With r²SCAN+rVV10, we obtain for Ba$_{2}$AgTe$_{4}$ [P$\bar{4}$m2, #115] a volume of the conventional unit cell (7 atoms) of 238.0 Å³.

With SevenNet-0+D3(BJ) (machine-learned potential), we obtain for germanium diarsenide [Pbam, #55] a volume of the conventional unit cell of 557.2 Å³ and a number of formula units Z of 8.

With DFT-r2SCAN, we obtain for Ca3Lu3Ni16Ge7 [R3m] a volume of the conventional unit cell (hexagonal axes, 87 atoms) of 1236 Å³.

Calculations on Hf$_{3}$Si$_{2}$ [P4/mbm, #127] with SevenNet-0 (machine-learned potential) yield a volume of the conventional unit cell of 181.6 Å³, a number of formula units Z of 2 and a volume per atom of 18.16 Å³.

With r²SCAN+rVV10, we obtain for GaSi$_{2}$Sb [P3, #143] a volume of the conventional unit cell (76 atoms) of 1842 Å³.

Calculations on MgHfSiO5 [C2/c] with DFT-PBEsol yield a volume of the conventional unit cell of 408.9 Å³, a number of formula units Z of 4 and a volume per atom of 12.78 Å³.

With DFT-r2SCAN, we obtain for Ir$_{3}$S$_{8}$ [R$\bar{3}$, #148] a volume of the conventional unit cell (hexagonal axes, Z = 3) of 551.4 Å³ and a volume per atom of 16.71 Å³.

Calculations on Ti$_{2}$In [I4/mmm, #139] with DFT-PBEsol yield a volume of the conventional unit cell (Z = 2) of 107.5 Å³.

With DFT-r2SCAN, we obtain for NaZnPbSb [F$\bar{4}$3m, #216] a volume of the conventional unit cell (16 atoms) of 433.5 Å³.

Calculations on TiMoSe$_{2}$Te$_{2}$ [P3m1, #156] with r²SCAN+rVV10 yield a volume of the conventional unit cell (Z = 2) of 288.7 Å³ and a volume per atom of 24.06 Å³.

Calculations on Ir2GaAs [Pmn21] with r²SCAN+rVV10 yield a volume of the conventional unit cell (8 atoms) of 123.8 Å³ and a volume per atom of 15.48 Å³.

Calculations on Hf3ZrO8 [P-4m2] with DFT-PBE yield a volume of the conventional unit cell of 137.2 Å³ and a number of formula units Z of 1.

With DFT-r2SCAN, we obtain for NbMo$_{15}$ [Pm$\bar{3}$m, #221] a volume of the conventional unit cell (16 atoms) of 252.0 Å³.

Calculations on Ca$_{4}$Cd$_{5}$O$_{8}$(OH)F [P$\bar{3}$m1, #164] with HSE06+D3 yield a volume of the conventional unit cell (40 atoms) of 500.8 Å³.

Calculations on UGeTe [I4/mmm, #139] with r²SCAN+rVV10 yield a volume of the conventional unit cell of 301.3 Å³ and a number of formula units Z of 4.

With r²SCAN+U, we obtain for Y$_{2}$NiCoO$_{6}$ [P2$_{1}$/c, #14] a volume of the conventional unit cell (Z = 2) of 213.4 Å³.